Simulation summary

| compound | symmetry | theory | calculated band gap [eV] | lab value |
|---|---|---|---|---|
| SrPt2Sb2 | I4/mmm | hybrid DFT (HSE06) | 0.0 | SrPt2Sb2 (phase not stated): band gap 0 eV (a metal, no gap) |